Calculated properties

[r2SCAN+rVV10] Pb3Mg2Se5 [R-3m]: cell volume V (hexagonal axes, Z = 3) = 764.1 Å³, volume per atom = 25.47 Å³
[AM05] eta-AuSn4 [Ccce]: cell volume V = 496.6 Å³, number of formula units Z = 4
[SevenNet-0 (machine-learned potential)] AuNiO2 [R-3m]: cell volume V (hexagonal axes) = 144.7 Å³, number of formula units Z = 3
[LDA] Au4Li4Ge [I4/mmm]: cell volume V = 278.4 Å³, number of atoms in the cell = 18
[r²SCAN] Cd4STe3 [Pmm2]: cell volume V = 260.3 Å³, number of formula units Z = 1
[MACE-MPA-0+D3(BJ) (machine-learned potential)] O3-NaRhO2: cell volume V (hexagonal axes, Z = 3) = 131.3 Å³, volume per atom = 10.94 Å³
[r²SCAN] cubic Mn2FeGa (remark: doubtful): cell volume V (16 atoms) = 201.6 Å³
[r²SCAN] CdCrO3(SO4) [P21]: cell volume V (Z = 2) = 314.6 Å³